Calculated properties

compound	space group	system	theory	remark	result
CuGeAsS	R3m	Va_S, growth conditions giving the lowest defect formation energy	r2SCAN with HSE06 band edges	further charges may be stable	defect formation energy of the 0 charge state for EF at the valence band edge 0.74 eV
low-temperature monoclinic barium bismuth oxide	P21/c	Va_Ba, growth conditions giving the lowest defect formation energy	r2SCAN with HSE06 band edges	-	defect formation energy of the -2 charge state for EF at the valence band edge 2.74 eV